Crystal; Symmetry; Case; Method; Result
LiTl2SbS4; I-4; -; r²SCAN+rVV10 shifted to the HSE06 gap; "real part of the refractive index at 589 nm with the electric field perpendicular to c 2.77; index of refraction for c-polarized light (589 nm) 2.58"
La2MgNbO6; P21/c; -; r²SCAN; stiffness coefficient c46 0.4 GPa
NaPb12MoS14; R-3; (01-12) surface; r²SCAN+rVV10; γ_surf 0.48 J m⁻²
AgAuF6; R-3; -; r²SCAN; "first-order pressure coefficient of the electronic gap 108 meV/GPa; calculated change in band gap per unit volumetric strain -0.68 eV; calculated volume deformation potential of the minimum direct band gap 0.85 eV; modulus of hydrostatic compression 6.3 GPa"
Sr2CoO2Cl2; I4/mmm; -; r²SCAN+U; "mean atoms-in-molecules (AIM) charge on Sr 1.60 e; mean atoms-in-molecules (AIM) charge on Co 1.27 e; mean atoms-in-molecules (AIM) charge on O -1.42 e; mean atoms-in-molecules (AIM) charge on Cl -0.82 e"
Au5Sn; R32; Y substituting for Sn, 1 in 4; MACE-MPA-0 (machine-learned potential); ΔE_sub -2.41 eV
CsTlAgBr6; C2; -; r²SCAN+rVV10; "effective hole mass parallel to b 15 m0; hole effective mass at 12 degrees from the direction perpendicular to the bc plane 29 m0; hole effective mass at 12° from the c axis 32 m0"
Ag2Fe(BO3)2; P-1; -; HSE06; "largest unsigned sphere-projected magnetic moment among iron sites 4.07 μB; largest unsigned sphere-projected magnetic moment among silver sites 0.27 μB; largest unsigned sphere-projected magnetic moment among oxygen sites 0.14 μB"
half-Heusler LuNiSb; F-43m; at 8 GPa; mBJ; calculated lowest direct band-gap energy E_dir 1.238 eV
NaBaP; P-62m; -; HSE06 with spin-orbit coupling where it matters, over all directions; CBM effective mass 0.39 m0
Sc5CSe5; C2/m; -; r²SCAN; "nearest-neighbour Sc–C distance 2.33 Å; nearest-neighbour Sc–Se distance 2.62 Å"
V4NiPd2; Cmmm; -; MACE-MPA-0 (machine-learned potential); "transverse sound velocity vt of the polycrystalline aggregate 2.969 km/s; Debye temperature (elastic) 412.4 K"